We ran r2SCAN on monoclinic Ac2 La1 Np1 O8 (P2/m) and found that its cell volume V (Z = 1) is 186.4 Å³.
We ran PBEsol on orthorhombic Ge1 Si1 Sr1 Zn2 (Fmm2) and found that its cell volume V is 382.1 Å³ and its number of atoms in the cell is 20.
We ran r2SCAN+rVV10 on tetragonal Ga1 O6 Sr2 Ta1 (I4/m) and found that its cell volume V (Z = 2) is 243.8 Å³.
We ran r2SCAN on tetragonal As1 Ba1 Li2 P1 (I4mm) and found that its cell volume V is 209.5 Å³ and its number of formula units Z is 2.
We ran rev-vdW-DF2 on orthorhombic Al1 Sc1 Se3 (Cmc2_1) and found that its cell volume V (20 atoms) is 498.4 Å³.
We ran PBEsol on rhombohedral Bi1 Ca2 O6 Sc1 (R-3) and found that its cell volume V (hexagonal axes, 30 atoms) is 393.8 Å³ and its volume per atom is 13.13 Å³.
We ran r2SCAN+rVV10 on rhombohedral Co3 Mg1 Ni1 Sc1 (R3m) and found that its cell volume V (hexagonal axes) is 237.7 Å³ and its number of atoms in the cell is 18.
We ran r2SCAN+rVV10 on C4H10CdCl4F6N2 (C2/c) and found that its cell volume V is 1287 Å³ and its number of formula units Z is 4.
When triclinic In4 S2 Se1 Te1 (P1) is calculated with r2SCAN+D3(BJ), the cell volume V is 478.7 Å³ and the number of formula units Z is 2.
When trigonal C1 Mn6 (P-31m) is calculated with LDA, the cell volume V (7 atoms) is 66.85 Å³.
We ran PET-OMat-S (machine-learned potential) on tetragonal Ti1 W2 (I4/mmm) and found that its cell volume V is 96.92 Å³ and its number of formula units Z is 2.
When rock-salt NaH is calculated with PBEsol, the cell volume V (8 atoms) is 110.0 Å³.
When orthorhombic Mg7 N6 Si1 (Ibam) is calculated with r2SCAN, the cell volume V is 633.4 Å³, the number of formula units Z is 4 and the volume per atom is 11.31 Å³.
When monoclinic C4 Ta1 Ti2 V3 (C2) is calculated with r2SCAN, the cell volume V (20 atoms) is 230.1 Å³.
We ran PET-OMat-S (machine-learned potential) on orthorhombic Ca8 Cd1 In1 Zn6 (Cmmm) and found that its cell volume V is 831.9 Å³, its number of formula units Z is 2 and its volume per atom is 26.00 Å³.
We ran PBEsol on FePtNi6 (Cmcm) and found that its cell volume V is 357.3 Å³ and its number of atoms in the cell is 32.